Formula, Space group, Case, Method, Remark, Result
TaVSi2P2, P4mm, -, r2SCAN, -, a-axis length 3.366 Å; c 7.497 Å; mass per unit volume 6.842 g/cm^3; ⟨dNN⟩ 2.486 Å; P–neighbour distance averaged over the 9 closest atoms 2.701 Å
Ag5Zr3, No. 123, "(110) surface, 4.7 Å thick layer", PBEsol, -, workfunction 4.15 eV
ScTi2Zn9, No. 166, -, r2SCAN, -, formation energy -0.27 eV per atom
Br2ErGdO2, No. 99, -, r2SCAN+rVV10, -, average electron effective mass 45.00 m0
K2LiAlH6, Fm-3m, "+1.6% biaxial strain in the (001) plane, other dimensions held", PBEsol, -, "lowest optical phonon frequency at Γ (imaginary shown as negative) 144.0 cm^-1; orientationally averaged electronic relative permittivity εr,∞ 3.640; direction-averaged n(0) 1.908; refractive index difference ne − no -0.010"
Ta3W13, Amm2, -, r2SCAN, -, mean atomic volume 16.2 Å3/atom
2H-MoS2, -, La at the Mo position, DD-RSH-CAM, further charges may be stable, "ZPL (e⁻ capture at q = 0) 1.09 eV; dFC (electron capture, initial charge state 0) 0.02 eV; emission peak energy for radiative electron capture in charge state 0 1.07 eV; emission bandwidth at 300 K for electron capture by a center of charge 0 0.08 eV"
Ca3FeN3, Cmcm, -, HSE06, -, maximum spin magnetic moment on a single atom 2.483 μ_B
Al2Cl8NaRb, No. 148, -, r2SCAN+rVV10, -, formation energy -2.05 eV per atom
Os4AlSi3, P4/mmm, (110) surface, PBEsol, -, workfunction 5.13 eV
CeMgPt, No. 189, -, r2SCAN, -, ε′(633 nm) -6.0; imaginary part of the dielectric function at 633 nm 17
Sc4PbC2S, P-6m2, -, r2SCAN, -, D(EF) 0.19 per eV per atom
C28H12F4N4O2S2, No. 2, pressure: 3 GPa, rVV10, doubtful: the gap is so narrow that the bands may be inverted, average electron effective mass 1.33 m0
high-temperature clinoenstatite (MgSiO3), C2/c, "Cl on O's site, site 8f at 0.12 0.25 0.16", r2SCAN with HSE06 band edges, further charges may be stable, (+1/-1) level relative to the valence band maximum 5.32 eV; (+1/-1) level's depth below the conduction band minimum 1.26 eV
GeHfIr, No. 62, -, r2SCAN, -, imaginary part of the dielectric constant due to interband transitions at 0.5 eV 27; imaginary part of the dielectric constant due to interband transitions at 0.75 eV 12; imaginary part of the dielectric constant due to interband transitions at 1 eV 11; imaginary part of the dielectric constant due to interband transitions at 1.25 eV 21; imaginary part of the dielectric constant due to interband transitions at 1.5 eV 26; imaginary part of the dielectric constant due to interband transitions at 2 eV 22
CaO5V2, No. 59, "Sc at the vanadium position, 1 out of 8", r2SCAN+rVV10, "doubtful: the moment doesn't fit the electron count, so bands are partly filled on this k-mesh", theoretical maximum bandgap in the neighbourhood of the Fermi energy 1.162 eV; theoretical energy of the lowest unoccupied state relative to the highest occupied state 0.000 eV